Calculated properties

compound & space group & method & vibrational contribution to the entropy at 50 K [J/(mol K)] & vibrational contribution to the entropy at 100 K [J/(mol K)] & vibrational contribution to the entropy at 200 K [J/(mol K)] & vibrational contribution to the entropy at 298 K [J/(mol K)] & vibrational contribution to the entropy at 600 K [J/(mol K)] & vibrational contribution to the entropy at 1000 K [J/(mol K)] & lab value \\
\hline
MnAsS4 & C2/m & r²SCAN+rVV10 & 9.6 & 37.8 & 102.6 & 152.4 & 250.8 & 325.8 & - \\
MnVF5·2H2O & Imma & r²SCAN+U & 20 & 69 & 168 & 248 & 419 & 559 & - \\
Sc$_{4}$ZrN$_{4}$ & I4/m, #87 & r²SCAN & 3.6 & 24.3 & 90.0 & 153.0 & 290.7 & 400.5 & - \\
lanthanum monosilicate (La$_{2}$SiO$_{5}$) & P2$_{1}$/c, #14 & r²SCAN & 12.0 & 44.8 & 112.0 & 166.4 & 283.2 & 379.2 & - \\
NaScCl$_{4}$ & Pbcn, #60 & r²SCAN+rVV10 & 25.8 & 73.8 & 152.4 & 205.8 & 306.6 & 382.2 & - \\
Y$_{2}$RhSi$_{2}$ & C2/m, #12 & r²SCAN & 10.0 & 42.5 & 103.5 & 147.5 & 230.5 & 293.5 & - \\
CaYAsSe & R3m, #160 & r²SCAN+rVV10 & 11.6 & 44.8 & 100.4 & 137.6 & 205.2 & 256.0 & - \\
C$_{10}$H$_{8}$CdN$_{2}$O$_{2}$S$_{2}$ & P2$_{1}$/c, #14 & r²SCAN+rVV10 & 38 & 98 & 202 & 292 & 530 & 768 & - \\
SiS2 & Pna21 & r²SCAN & 6.0 & 20.4 & 47.7 & 70.2 & 116.7 & 153.6 & SiS2 (Ibam): standard entropy = 80.3 J/(mol K) (298 K) \\
Co(C$_{2}$H$_{8}$N$_{2}$)(C$_{2}$O$_{4}$) & P$\bar{1}$, #2 & r²SCAN+rVV10 & 15 & 55 & 137 & 205 & 376 & 549 & - \\
defect chalcopyrite zinc aluminum telluride (ZnAl2Te4) & - & r²SCAN+rVV10 & 44.1 & 107.8 & 201.6 & 264.6 & 382.9 & 471.1 & - \\
C$_{4}$H$_{16}$B$_{2}$N$_{2}$ & P$\bar{1}$, #2 & r²SCAN+rVV10 & 22 & 60 & 127 & 190 & 365 & 559 & - \\
CsSnSe$_{3}$ & P$\bar{1}$, #2 & r²SCAN+rVV10 & 50.0 & 106.0 & 180.5 & 228.0 & 313.5 & 377.0 & - \\
terbium orthoferrite (TbFeO$_{3}$) & Pnma, #62 & r²SCAN+U & 6.5 & 24.5 & 66.0 & 101.5 & 178.5 & 239.5 & - \\
Ag$_{2}$CdSnS$_{4}$ & Pm, #6 & r²SCAN+rVV10 & 73.6 & 144.0 & 248.0 & 319.2 & 453.6 & 554.4 & Ag2CdSnS4 (phase not stated): standard entropy = 294.4 J/(mol K) (298 K) \\
SrVHO$_{2}$ & P4/mmm, #123 & r²SCAN & 4.5 & 21.0 & 58.5 & 90.5 & 160.0 & 218.5 & - \\